{"compound": "RhRuAl2", "space_group": "Fm-3m", "method": "DFT-PBEsol", "lowest zone-center optical phonon frequency (negative if imaginary) [1/cm]": 215.2, "mean linear thermal expansivity at 300 K [×10⁻⁶ K⁻¹]": 7.747, "mean Gruneisen parameter ⟨γ⟩ (300 K)": 1.801, "constant-pressure heat capacity (Cp) at 300 K [J/(mol K)]": 90.04, "entropy at 298.15 K [J/(mol K)]": 96.52}
{"compound": "half-Heusler LiInGe", "space_group": "F-43m", "method": "DFT-PBEsol", "lowest zone-center optical phonon frequency (negative if imaginary) [1/cm]": 183.0, "mean linear thermal expansivity at 300 K [×10⁻⁶ K⁻¹]": 16.93, "mean Gruneisen parameter ⟨γ⟩ (300 K)": 1.318, "constant-pressure heat capacity (Cp) at 300 K [J/(mol K)]": 71.40, "entropy at 298.15 K [J/(mol K)]": 100.50}
{"compound": "HfAuGa", "space_group": "F-43m", "method": "PET-OMAD-S (machine-learned potential)", "lowest zone-center optical phonon frequency (negative if imaginary) [1/cm]": 159.3, "mean linear thermal expansivity at 300 K [×10⁻⁶ K⁻¹]": 6.705, "mean Gruneisen parameter ⟨γ⟩ (300 K)": 1.342, "constant-pressure heat capacity (Cp) at 300 K [J/(mol K)]": 72.54, "entropy at 298.15 K [J/(mol K)]": 113.19}
{"compound": "La6In2NO", "space_group": "Fm-3m", "method": "DFT-PBEsol", "lowest zone-center optical phonon frequency (negative if imaginary) [1/cm]": 50.15, "constant-pressure heat capacity (Cp) at 300 K [J/(mol K)]": 242.8, "entropy at 298.15 K [J/(mol K)]": 403.8}